Simulation summary

Pt$_{4}$HfCa$_{2}$Si$_{3}$ (P-4m2) was studied in r²SCAN, where its states at the Fermi level equals 0.60 per eV per atom.